First-principles data

Within r2SCAN, HfNbGeC (space group P-3m1) is found to have a resistivity–mean free path product along the worst axis of 27.6 ×10⁻¹⁶ Ω m².

Within r2SCAN, Pd2Si3 (space group P63/mmc) is found to have a resistivity–mean free path product along the worst axis of 14.6 ×10⁻¹⁶ Ω m².

Within r2SCAN+rVV10, monoclinic La<sub>4</sub>S<sub>2</sub>SbSe (space group P2/m, #10) is found to have a resistivity–mean free path product along the worst axis of 31.4 ×10⁻¹⁶ Ω m².

monoclinic Pd<sub>5</sub>RhTe<sub>12</sub> (space group C2/m, #12) was studied in r2SCAN+rVV10, where its resistivity–mean free path product along the worst axis equals 33.1 ×10⁻¹⁶ Ω m².